Computed values

HgP2 in R3m, rhombohedral, (0001) slab, P-terminated, with P and Hg beneath, from the bulk band edges; r2SCAN+rVV10; conduction band minimum below the vacuum level 4.5 eV
CsKSnTe2Se in P-1; r2SCAN+rVV10; occupation n_5p per Sn atom 2.2; occupation n_5s per Te atom 1.8; centre of gravity of the occupied Te 5s states with respect to the top of the valence band -10.13 eV; occupation n_5p per Te atom 4.6; centre of gravity of the occupied Te 5p states with respect to the top of the valence band -1.39 eV; occupation n_4p per Se atom 4.9
V3MoCr2 in P4/mmm; r2SCAN meta-GGA; occupation n_3d per V atom 3.9; occupied V 3d band centre relative to E_F -1.58 eV; occupation n_4d per Mo atom 5.4; occupied Mo 4d band centre relative to E_F -2.23 eV; occupation n_3d per Cr atom 5.2; occupied Cr 3d band centre relative to E_F -1.61 eV
K2Ga2O7B2 in P321, trigonal; r2SCAN meta-GGA (remark: without LO-TO splitting); highest Γ-point phonon frequency 1366 1/cm
ZnTi3N2 in P63/mmc; r2SCAN meta-GGA; B_0 176 GPa
ordered Mg0.5Hg0.25Cd0.25Se in P3m1, trigonal; r2SCAN meta-GGA; E_f -1.0 eV/atom
orthorhombic arsenic pentoxide, Mn_{As}, site 4a at 0.12 0.03 0.28, in equilibrium with the phases into which the crystal would decompose; r2SCAN with HSE06 band edges; formation energy (charge 0, Fermi level at VBM) 2.20 eV; formation energy (charge -1, Fermi level at VBM) 5.14 eV; formation energy (charge -2, Fermi level at VBM) 8.98 eV
Y3GaO in Pm-3m; r2SCAN meta-GGA; V/N 21 Å³/atom
LaZrSb2 in R-3m; r2SCAN+rVV10; perceptual lightness L* 70; color coordinate a* 1; CIE b* -1; C* 1
Sn4Ni2Co in R-3m, rhombohedral; vdW-DF2; density of states within about 0.2 eV of the Fermi energy 0.485 states/eV per atom
arsenic dioxide (AsO2) in Pnma, orthorhombic; r2SCAN, of the electrons alone, at long wavelengths; birefringence Δn 0.111; real part of the refractive index 1.874
ordered PbS0.2Te0.4Se0.4 in Imm2, orthorhombic, +1.5% uniaxial strain along [010], other dimensions held; GFN1-xTB (tight binding); strain-induced change in total energy 5.039 meV/atom; uniaxial stress (+ tensile, − compressive) 3.877 GPa
Al2Co2AuFeTi2 in P-4m2, tetragonal; SevenNet-l3i5 (machine-learned potential) (remark: not the ground state; doubtful: it relaxed to a cell whose proportions differ from the given one's by over 8%); lowest Γ-point phonon frequency excluding acoustic modes (imaginary reported as negative) 70.66 1/cm
NbV3Mo2Al2 in C2; r2SCAN meta-GGA; V/N 15 Å³/atom
RhFeTeO6 in P42nm, tetragonal; r2SCAN+U; energy offset ΔE to the next same-spin valence band 0.00 eV
YbNi2P2 in I4/mmm; r2SCAN meta-GGA; total DOS at the Fermi energy calculated with SOC 0.80 per eV per atom
PdY2 in Pnma, orthorhombic; r2SCAN meta-GGA; shear modulus of elasticity 20 GPa; modulus of elasticity 55 GPa
C6H10N2O4 in Ibam, orthorhombic, at 1.5 GPa; CHGNet 0.3.0+D3(BJ) (machine-learned potential) (remark: without LO-TO splitting); highest Γ-point phonon frequency 3075 1/cm
VNb2Se6 in P-1, triclinic; r2SCAN+rVV10; elastic stiffness constant C11 96.6 GPa; elastic stiffness constant C12 9.4 GPa; elastic stiffness constant C13 12.3 GPa; elastic stiffness constant C22 37.2 GPa; elastic stiffness constant C23 26.8 GPa; elastic stiffness constant C33 57.8 GPa
MgCdSnS3 in P3m1; r2SCAN meta-GGA (remark: without LO-TO splitting); highest Γ-point phonon frequency 297 1/cm
Ba2RhPtN in P4/mmm; r2SCAN+rVV10; electric field gradient V_zz at Ba -16.9 ×10²¹ V/m²; electric field gradient asymmetry η at the barium nucleus 0.54; magnitude of the Ba quadrupole coupling constant 96.2 MHz; highest nuclear quadrupole resonance frequency of barium 50.4 MHz; electric field gradient V_zz at Rh -19.5 ×10²¹ V/m²; electric field gradient asymmetry η at the rhodium nucleus 0.00
UPbLiCl6 in P-31c, trigonal; r2SCAN+U; electric field gradient V_zz at Li -0.018 ×10²¹ V/m²; electric field gradient asymmetry η at the lithium nucleus 0.00; magnitude of the Li quadrupole coupling constant 0.018 MHz; highest nuclear quadrupole resonance frequency of lithium 0.009 MHz; electric field gradient V_zz at Pb -0.19 ×10²¹ V/m²; electric field gradient asymmetry η at the lead nucleus 0.00
MnRh in Pm-3m; r2SCAN meta-GGA; C* (CIE L*C*h) 3; perceptual lightness L* 81; a* value 1; yellowness (b*) 3; minimum principal-axis plasma energy ħω_p,min 3.50 eV; ratio of the two largest principal plasma energies (smaller/larger) 1
AlRu4Nb3 in P4/mmm, tetragonal; r2SCAN meta-GGA; electric field gradient V_zz at Al -0.95 ×10²¹ V/m²; electric field gradient asymmetry η at the aluminum nucleus 0.00; magnitude of the Al quadrupole coupling constant 3.38 MHz; highest nuclear quadrupole resonance frequency of aluminum 1.01 MHz